DFT results

[PBEsol] orthorhombic NiTaSi (#62), partner: Ni(001), face: (1 0 0): work of adhesion to Ni(001) (PBEsol) = 5.08 J m⁻²